Calculated properties

compound, space group, case, theory, remark, result
tetragonal Cu₂InBSe₄, #82, -, r²SCAN, -, shear modulus μ 32 GPa; E 85 GPa
tetragonal YMg₄ intermetallic, #87, -, r²SCAN, -, hyperbolic window width 0.00 eV; mean interband ε″ (800–2500 nm) 55
orthorhombic TlAsO₄, #63, -, r²SCAN, -, number of 4p electrons per arsenic atom in filled states 1.2; occupied As 4p band centre relative to the VBM -4.47 eV; number of 2p electrons per oxygen atom in filled states 4.9; occupied O 2p band centre relative to the VBM -2.36 eV
tetragonal beryllium gallium aluminum selenide (BeGaAlSe₄), #82, -, vdW-DF-cx, -, computed largest spacing between adjacent energy levels near the Fermi level 1.785 eV; computed gap between the highest occupied and lowest unoccupied levels 1.785 eV
monoclinic Ba(VO)₂(PO₄)₂, #14, -, r2SCAN+U, -, mean atoms-in-molecules (AIM) basin volume for Ba 24.7 Å^3; mean atoms-in-molecules (AIM) basin volume for V 7.7 Å^3; mean atoms-in-molecules (AIM) basin volume for P 2.8 Å^3; mean atoms-in-molecules (AIM) basin volume for O 14.9 Å^3
tetragonal cesium copper fluoride (CsCuF₃), #140, -, r2SCAN shifted to the HSE06 gap, -, threshold energy for direct absorption of 1 per micrometer 5.01 eV; computed absorption onset relative to the band gap 0.10 eV; threshold energy for direct absorption of 10 per micrometer 5.12 eV; direct optical absorption coefficient α at λ = 589 nm 0.00 per μm; ideal solar cell efficiency for a 0.5 μm thick absorber with direct absorption only 0.0 %
α-NaFeO₂, #166, -, r2SCAN+U, -, K_0 128 GPa
CePu2S3, P-3m1, -, r²SCAN, -, E_form -2.23 eV per atom
trigonal strontium rhodium iridium oxide (SrRhIrO₆), #149, -, r²SCAN, -, average second-order on-site IFC of Sr atoms 85 N/m; average second-order on-site IFC of Rh atoms 510 N/m; average second-order on-site IFC of Ir atoms 653 N/m; average second-order on-site IFC of O atoms 203 N/m
hexagonal Rh₃Sn intermetallic, #194, -, GGA-PBEsol, -, average volume per atom 14.9 Å³ per atom
orthorhombic magnesium zinc iron oxide (Mg₁₄ZnFeO₁₆), #47, -, HSE, -, maximum magnitude of the atomic-sphere moment μ(Fe) 3.44 μB
tetragonal SrAg₁₂ intermetallic, #139, -, r²SCAN, -, average volume per atom 19.4 Å³ per atom
CoSn3, Cmce, -, r²SCAN, -, average volume per atom 21.1 Å³ per atom
TiCoBi, F-43m, -, r²SCAN, -, shear modulus μ 62.2 GPa; E 162 GPa; Poisson's coefficient ν 0.30; mass per unit volume 9.77 g/cc; inverse volume compressibility 136 GPa; universal anisotropy index (5G_V/G_R + K_V/K_R − 6) 0.33
orthorhombic potassium gold titanium telluride (K₂Au₂TiTe₄), #23, -, r2SCAN+rVV10, -, average volume per atom 31.7 Å³ per atom
monoclinic thallium scandium selenide (Tl₃ScSe₃), #11, -, r2SCAN+rVV10, -, energy above the hull (EAH) 5 meV per atom; cohesive energy of the solid 3.78 eV per atom; mass per unit volume 7.35 g/cc; SOC-corrected formation energy -0.960 eV per atom
hexagonal vanadium molybdenum boride (V₂MoB₆), #191, -, r²SCAN, -, σ_abs/V for a small spherical nanoparticle in water at λ = 400–700 nm 18 μm²/μm³; σ_abs/V for a small spherical nanoparticle in water at λ = 700–1350 nm 2.7 μm²/μm³
tetragonal mercury scandium selenide (HgSc₂Se₄), #111, -, HSE, without LO-TO splitting, highest Γ-point phonon frequency 284 cm⁻¹
orthorhombic Ga₄Bi intermetallic, #74, -, r²SCAN, elastically unstable, elastic stiffness constant C44 16.8 GPa; elastic stiffness constant C55 -2.0 GPa; elastic stiffness constant C66 21.9 GPa
cubic CrAsTe, #198, -, r²SCAN, -, largest phonon frequency in the Brillouin zone 254 cm⁻¹; average phonon frequency 168 cm⁻¹; equivalent Debye temperature for the first phonon frequency moment 322 K; largest phonon DOS gap 46 cm⁻¹; ZPVE 31.2 meV per atom; specific heat at constant volume at 298 K 0.277 J/(g K)
triclinic C₁₂H₁₂Br₄CuN₂, #2, -, r2SCAN+rVV10, -, number of 2p electrons per nitrogen atom in filled states 3.4; occupied N 2p band centre relative to the VBM -5.74 eV; number of 1s electrons per hydrogen atom in filled states 0.7; occupied H 1s band centre relative to the VBM -6.01 eV; number of 3d electrons per copper atom in filled states 9.4; occupied Cu 3d band centre relative to the VBM -2.52 eV
rhombohedral rubidium dysprosium sulfide (RbDyS₂), #166, native dysprosium interstitial, HSE, 4f levels left out, (3+/2+) thermodynamic transition level above the valence band edge 2.33 eV; (3+/2+) thermodynamic transition level below the conduction band edge 0.86 eV; (2+/+) thermodynamic transition level above the valence band edge 2.59 eV; (2+/+) thermodynamic transition level below the conduction band edge 0.60 eV; (+/0) thermodynamic transition level above the valence band edge 3.08 eV; (+/0) thermodynamic transition level below the conduction band edge 0.11 eV
monoclinic sodium magnesium neptunium sulfide (Na₃Mg₂NpS₆), #12, -, r²SCAN, -, EFG V_zz (Mg) 0.106 ×10²¹ V/m²; quadrupole asymmetry parameter for magnesium 0.06; abs(C_Q) for Mg 0.510 MHz; frequency of the uppermost Mg NQR line 0.153 MHz
orthorhombic Cd(SH)Cl, #31, -, r²SCAN, -, distance between the nearest hydrogen and sulfur atoms 1.35 Å; distance between the nearest hydrogen and chlorine atoms 2.52 Å; distance between the nearest cadmium and sulfur atoms 2.64 Å
monoclinic lithium copper hafnium selenide (Li₃CuHf₂Se₆), #12, -, r2SCAN shifted to the HSE06 gap, -, computed absorption onset relative to the band gap 0.50 eV; threshold energy for direct absorption of 10 per micrometer 2.09 eV; direct optical absorption coefficient α at λ = 589 nm 14 per μm; ideal solar cell efficiency for a 0.5 μm thick absorber with direct absorption only 18.6 %
AcPdIn, Pnma, -, r²SCAN, -, average volume per atom 25.9 Å³ per atom
Fe12CoGe3, Pm-3m, -, r²SCAN, -, slope of ln(magnetic moment) vs. ln(volume) 0.65; inverse volume compressibility 163 GPa
monoclinic bismuth scandium selenide (BiScSe₃), #11, -, HSE, -, computed minimum direct energy gap 1.90 eV
rhombohedral strontium palladium gallium phosphide (Sr₂Pd₆GaP), #166, -, r²SCAN, -, abs(C_Q) for Ga 70.0 MHz; frequency of the uppermost Ga NQR line 35.0 MHz; EFG V_zz (P) 2.78 ×10²¹ V/m²; quadrupole asymmetry parameter for phosphorus 0.00
rhombohedral Ca₂YSbO₆, #148, Sb-121 Mossbauer data, r²SCAN, -, isomeric shift of Sb referred to InSb 8.45 mm/s; e²qQ for Sb 0.72 mm/s; EFG V_zz (Sb) -1.65 ×10²¹ V/m²; quadrupole asymmetry parameter for antimony 0.00
Rh (111) on a V₂O₅ (001) substrate, -, -, r2SCAN+rVV10 with HSE06 band edges, -, n-type SBH 0.53 eV
Cu2InO4, I41/a, "(211) surface, ending in O over O and InO, from the bulk band edges", HSE, -, surface ionization energy 6.74 eV